Simulation summary

compound  space group  case  experiment  functional  result
Y2SrO4  Cmcm  calculated at 300 K  Y2SrO4 (Pnma): thermal conductivity 7.6 W/(m K) (polycrystal, 300 K, 98.8% dense, laser flash)  r2SCAN  lattice thermal conductivity 8.2 W/m-K; kL (no isotope scattering) 8.2 W/m-K; lattice thermal conductivity including grain-boundary scattering (100 nm grains) 5.8 W/m-K; lattice thermal diffusivity αL 3.5 mm²/s; volumetric specific heat at constant volume 2.34 MJ/(m³ K); heat-capacity-weighted anharmonic phonon linewidth as a percentage of frequency 1.8
AgYSrTe3  P21/m  calculated at 300 K  -  r²SCAN+rVV10  lattice thermal conductivity 1.4 W/m-K; kL (no isotope scattering) 1.4 W/m-K; lattice thermal conductivity including grain-boundary scattering (100 nm grains) 1.1 W/m-K; lattice thermal diffusivity αL 1.1 mm²/s; volumetric specific heat at constant volume 1.29 MJ/(m³ K); heat-capacity-weighted anharmonic phonon linewidth as a percentage of frequency 3.6
TiCrSbO6  P42nm  calculated at 300 K  -  r²SCAN+U  κL along a 21 W/m-K; lattice thermal conductivity along the b axis 21 W/m-K; lattice thermal conductivity along the c axis 24 W/m-K
FrAs4O6Cl  P6/mmm  calculated at 300 K  -  r²SCAN+rVV10  lattice thermal conductivity 3.1 W/m-K; kL (no isotope scattering) 3.1 W/m-K; lattice thermal conductivity including grain-boundary scattering (100 nm grains) 2.8 W/m-K; lattice thermal diffusivity αL 1.8 mm²/s; volumetric specific heat at constant volume 1.71 MJ/(m³ K); heat-capacity-weighted anharmonic phonon linewidth as a percentage of frequency 6.6